With PBE0, we obtain for Li$_{2}$SiO$_{3}$ (space group Cmc2$_{1}$) a volume of the conventional unit cell (24 atoms) of 235.2 Å³.

Calculations on LaYFe2Ge2Si4 (space group Amm2) with r2SCAN yield a conventional cell volume of 337.8 Å³, a number of atoms in the cell of 20 and a volume per atom of 16.89 Å³.

Calculations on WBaO$_{4}$ (space group P4/nbm) with PBE0 yield a volume of the unit cell (12 atoms) of 203.4 Å³.

Calculations on HfO (space group P$\bar{6}$2m) with r2SCAN (remark: doubtful) yield a conventional cell volume of 74.63 Å³ and a number of atoms in the cell of 6.

With PET-OMAD-S (machine-learned potential), we obtain for CaMgInZn3 (space group I4/mmm) a unit cell volume (24 atoms) of 474.1 Å³ and a volume per atom of 19.76 Å³.

With PBE, we obtain for CoZrGe (space group Pnma) a unit cell volume of 187.2 Å³ and a number of formula units Z of 4.

Calculations on MgCs$_{2}$Ge$_{3}$Se$_{8}$ (space group P2$_{1}$2$_{1}$2$_{1}$) with PBEsol yield a cell volume of 1724 Å³, a number of atoms in the cell of 56 and a volume per atom of 30.78 Å³.

Calculations on GeHfO$_{3}$ (space group Pm$\bar{3}$m) with PBE yield a unit cell volume (Z = 1) of 67.90 Å³ and a volume per atom of 13.58 Å³.